Simulation summary

r²SCAN + SOC gives F7InSn (P2_1/c) an energy separation of the spin-split valence bands of 0.00 meV, a valence-band spin-splitting coefficient α of 0.00 eV Å, a spin-orbit-induced spin splitting in the conduction band of 0.00 meV and a conduction band spin splitting parameter αc of 0.00 eV Å.
PBEsol predicts that C4H12I4N2 (P-1) (at 8 GPa) (remark: without LO-TO splitting) has a highest Γ-point phonon frequency of 3057 cm⁻¹.
HSE06 gives BaBiHNa2 (P4/mmm) a computed energy gap of 0.22 eV.
r2SCAN predicts that Co2MgY2 (Cmmm) has a computed energy gap of 0.00 eV.
PBEsol predicts that CuNb2OS5 (P1) has a lowest zone-center optical phonon frequency (negative if imaginary) of 79.50 cm⁻¹.
r2SCAN predicts that Mg5NdNi (Cmcm) (remark: metallic, and in good metals electrons carry most of the heat) has a Pugh's ductility index (B/G) of 1.93, a longitudinal elastic wave velocity (vl) of 4.84 km/s, a vt of 2.68 km/s, a mean acoustic wave velocity of 2.98 km/s, a TD of 317 K and a minimum lattice thermal conductivity of 0.72 W m⁻¹ K⁻¹.
HSE06 predicts that In2Se3TeZn (P1) has an optical dielectric constant of 7.02, an optical refractive index of 2.65, a Δn of 0.063, a R (below Eg) of 0.204 and an electronic polarizability αe of 31.8 Å³ per formula unit.
r2SCAN gives CuPTa2 (P2_1/m) an absorptive part ε2 of the interband dielectric function averaged from 800 to 2500 nm of 41.
r2SCAN predicts that CuFePt (P2_1/m) (remark: metallic, and in good metals electrons carry most of the heat) has a Pugh's ductility index (B/G) of 3.32, a longitudinal elastic wave velocity (vl) of 4.46 km/s, a vt of 2.07 km/s, a mean acoustic wave velocity of 2.33 km/s, a TD of 293 K and a minimum lattice thermal conductivity of 0.86 W m⁻¹ K⁻¹.
r2SCAN predicts that Ga3PSe3 (Pmn21) has a 4s-projected electron count per Ga site in the occupied bands of 1.0, a centre of gravity of the occupied Ga 4s states with respect to the top of the valence band of -7.77 eV, a 4p-projected electron count per Ga site in the occupied bands of 1.8, a 3p-projected electron count per P site in the occupied bands of 3.7, a centre of gravity of the occupied P 3p states with respect to the top of the valence band of -3.87 eV and a 4p-projected electron count per Se site in the occupied bands of 4.4.
r²SCAN+rVV10 gives InPd5Se2 (I4/mmm) a visible light transmission (VLT) through a 10 nm film of 22 %, a width of the energy range where the principal components of Re ε differ in sign of 0.00 eV and an absorptive part ε2 of the interband dielectric function averaged from 800 to 2500 nm of 30.
r²SCAN with HSE06 band edges gives Se_In in alpha-CuInSe2 an emission FWHM at 300 K for hole capture in charge state 0 of 0.18 eV.
r²SCAN+U predicts that usovite-type Ba2CaF14Fe2Mn has an E above hull of 0.0 meV/atom and a crystallographic density Dx of 4.48 g/cm3.
r2SCAN predicts that (Sn,Mg)Ox-inserted amorphous SiO2/HfO2 (inserted cations: 75% Sn, 25% Mg) (remark: a learned potential made the glass) has a ΔVt of -0.098 V, an added thickness of 2.43 Å and a formation energy E_f per cation (crystalline oxide reference) of 0.625 eV.
PBEsol+DMFT at 600 K with a fixed double counting predicts that Pd6VSe2S6 (R3) (double counting: fixed, bands: pbesol, kelvin: 600) has a share of the density of states projected onto magnetic ions at the poorer gap edge in dynamical mean-field theory (0 if there is no gap or a wide band sets it) of 0.00 %.
r2SCAN gives rutile GeO2 (P4_2/mnm) a vibrational contribution to the free energy at 50 K of 85 meV/atom, a vibrational contribution to the free energy at 100 K of 84 meV/atom, a vibrational contribution to the free energy at 200 K of 79 meV/atom, a vibrational contribution to the free energy at 298 K of 68 meV/atom, a vibrational contribution to the free energy at 600 K of 3 meV/atom and a vibrational contribution to the free energy at 1000 K of -136 meV/atom.